Simulation summary

r2SCAN predicts that MoP (I41md) has a 298 K rms displacement ⟨u_c²⟩^(1/2) of molybdenum atoms of 0.056 Å, a Mo RMS displacement ⊥ c at 298 K of 0.051 Å, a 298 K rms displacement ⟨u_c²⟩^(1/2) of phosphorus atoms of 0.059 Å and a P RMS displacement ⊥ c at 298 K of 0.058 Å.
r2SCAN gives CeRh2Si (Cmcm) a net spin moment of 0.20 Bohr magnetons per atom.
HSE06 gives SbH4PO4F6 (C2/c) a calculated band gap Eg of 6.59 eV.
r2SCAN predicts that BaTaRuAs2 (I-4m2) has a stiffness matrix element C11 of 133 GPa, a stiffness matrix element C12 of 82.5 GPa, a stiffness matrix element C13 of 62.7 GPa, a stiffness matrix element C33 of 112 GPa, a stiffness matrix element C44 of 19.4 GPa and a stiffness matrix element C66 of 35.1 GPa.
HSE06 predicts that KCoMnS3 (P2_1/m) has a calculated smallest direct gap of 1.41 eV.
HSE06 predicts that a (10-10)-oriented surface of Co2AlSi2 (P-3m1) (film thickness 10.1 Å) has a calculated band gap Eg of 0.00 eV.
LDA gives LuY2Cu (P4/mmm) a mean density of states in a window of roughly ±0.2 eV centred on EF of 1.307 states/eV per atom and an average Fermi velocity of 2.839 10⁵ m/s.
r2SCAN+rVV10 with HSE06 band edges gives a nitrogen dopant on a sulfur site in BaS2 (C2/c) an unpaired electron number in the q = +1 state of 2, an unpaired electron number in the q = 0 state of 1 and an unpaired electron number in the q = -1 state of 0.00.
r2SCAN predicts that VCo4Al5 (P4/mmm) (remark: The state that began with all its spins parallel has moments of quite other sizes and reversed spins on V and Co2, and lies 24 meV per spin above this order in r2SCAN, which is far less than spins in those directions do in the model. So its spins don't follow the model, and none of these values can be relied on) has an average spin moment per V atom including induced moments of 1.6 μB.
r2SCAN predicts that AgBiMo2O8 (I-4) (remark: signs depend on the cell's orientation) has an ionic contribution to the Pockels coefficient r51 of 6.39 pm/V, an ionic contribution to the Pockels coefficient r63 of -5.38 pm/V, an ionic contribution to the Pockels coefficient r41 of -3.94 pm/V and an ionic contribution to the Pockels coefficient r13 of 2.57 pm/V.
r2SCAN predicts that Mg5Zn4Al4 (I4/m) (remark: metallic, and in good metals electrons carry most of the heat) has a B/G of 2.58, a longitudinal sound velocity vL of 5.19 km/s, a vt of 2.62 km/s, an average sound velocity of 2.94 km/s, a Debye temperature TD of 334 K and a minimum lattice thermal conductivity κ_min of 0.84 W/(m K).
HSE06 gives Cs6OCl4 (R-3c) a high-frequency dielectric constant ε∞ of 2.62, a refractive index n of 1.62, a linear birefringence of 0.001, a sub-bandgap reflectance of 0.056 and an electronic polarizability volume of 34.4 Å³ per formula unit.